Compound & Space group & Method & Result \\
\hline
rhombohedral Ba2NBr & R-3m & PBE & volume of the unit cell (hexagonal axes) 357.4 Å³; number of formula units Z 3 \\
trigonal YGa5N6 & P-3m1 & LDA & volume of the unit cell 121.2 Å³; number of formula units Z 1 \\
tetragonal bismuth oxytelluride & I4/mmm & r²SCAN & unit cell volume (10 atoms) 203.5 Å³; volume per atom 20.35 Å³ \\
orthorhombic Ti4CN3 & Pmmm & r²SCAN & cell volume (8 atoms) 77.04 Å³ \\
cubic Fe3Co4Ge & Im-3m & r²SCAN & cell volume V (16 atoms) 185.1 Å³ \\
cubic cesium hexafluoroaluminate & Fm-3m & HSE06 & cell volume (Z = 4) 812.1 Å³; volume per atom 20.30 Å³ \\
orthorhombic ordered Hf0.25Ti0.75O2 & C222 & PBEsol & volume of the conventional unit cell (24 atoms) 287.0 Å³ \\
rhombohedral Pt5Au3 & R-3m & TM & volume of the unit cell (hexagonal axes) 377.9 Å³; number of formula units Z 3 \\
rhombohedral Na2ScIn3Te6 & R-3m & r²SCAN+rVV10 & unit cell volume (hexagonal axes) 1054 Å³; number of formula units Z 3 \\
LaIr2P2 & I4/mmm & PBE & conventional cell volume 182.3 Å³; number of formula units Z 2 \\
triclinic Li3AgMg2C4O12 & P1 & PBEsol & cell volume (Z = 1) 216.7 Å³ \\
monoclinic Cs5RbBr6 & P2/m & PW91 & unit cell volume (Z = 1) 483.4 Å³; volume per atom 40.29 Å³ \\